{"formula": "Cd₃MnS₄", "sg": "P4̄3m, no. 215", "xc": "r2SCAN+rVV10", "main component Vzz of the EFG tensor at Cd [×10²¹ V/m²]": 1.89, "EFG asymmetry parameter η at the Cd site": 0.00, "main component Vzz of the EFG tensor at Mn [×10²¹ V/m²]": 0.016, "EFG asymmetry parameter η at the Mn site": 0.00, "unsigned quadrupole coupling constant (QCC) of Mn [MHz]": 0.129, "highest Mn NQR frequency [MHz]": 0.039}
{"formula": "Pt₂As", "sg": "P6₃/mmc, no. 194", "xc": "r2SCAN", "main component Vzz of the EFG tensor at As [×10²¹ V/m²]": 0.82, "EFG asymmetry parameter η at the As site": 0.00, "unsigned quadrupole coupling constant (QCC) of As [MHz]": 6.17, "highest As NQR frequency [MHz]": 3.09}
{"formula": "Ra(BF₄)₂", "sg": "C2/m, no. 12", "xc": "r2SCAN", "main component Vzz of the EFG tensor at Ra [×10²¹ V/m²]": 20.7, "EFG asymmetry parameter η at the Ra site": 0.61, "main component Vzz of the EFG tensor at B [×10²¹ V/m²]": 0.191, "EFG asymmetry parameter η at the B site": 0.93, "unsigned quadrupole coupling constant (QCC) of B [MHz]": 0.188, "highest B NQR frequency [MHz]": 0.106}
{"formula": "Ba₂Zn₅In", "sg": "Cmcm, no. 63", "xc": "r2SCAN", "main component Vzz of the EFG tensor at In [×10²¹ V/m²]": 10.5, "EFG asymmetry parameter η at the In site": 0.06, "unsigned quadrupole coupling constant (QCC) of In [MHz]": 197, "highest In NQR frequency [MHz]": 32.8}
{"formula": "BiRhTe", "sg": "P2₁/c, no. 14", "xc": "r2SCAN", "main component Vzz of the EFG tensor at Bi [×10²¹ V/m²]": 69.7, "EFG asymmetry parameter η at the Bi site": 0.12, "unsigned quadrupole coupling constant (QCC) of Bi [MHz]": 712, "highest Bi NQR frequency [MHz]": 118, "main component Vzz of the EFG tensor at Rh [×10²¹ V/m²]": -1.41, "EFG asymmetry parameter η at the Rh site": 0.44}
{"formula": "MgHfPd₂Bi₂", "sg": "I4̄2d, no. 122", "xc": "r2SCAN", "main component Vzz of the EFG tensor at Bi [×10²¹ V/m²]": -13.6, "EFG asymmetry parameter η at the Bi site": 0.54, "unsigned quadrupole coupling constant (QCC) of Bi [MHz]": 139, "highest Bi NQR frequency [MHz]": 22.6}
{"formula": "La₂TiRh₃Ge₄", "sg": "P4̄m2, no. 115", "xc": "r2SCAN", "main component Vzz of the EFG tensor at La [×10²¹ V/m²]": 3.62, "EFG asymmetry parameter η at the La site": 0.50, "unsigned quadrupole coupling constant (QCC) of La [MHz]": 18.0, "highest La NQR frequency [MHz]": 3.77, "main component Vzz of the EFG tensor at Ti [×10²¹ V/m²]": 1.53, "EFG asymmetry parameter η at the Ti site": 0.00}
{"formula": "Sr₆RhAg₂", "sg": "P2₁/c, no. 14", "xc": "r2SCAN", "main component Vzz of the EFG tensor at Rh [×10²¹ V/m²]": 1.13, "EFG asymmetry parameter η at the Rh site": 0.65, "main component Vzz of the EFG tensor at Ag [×10²¹ V/m²]": 3.14, "EFG asymmetry parameter η at the Ag site": 0.58}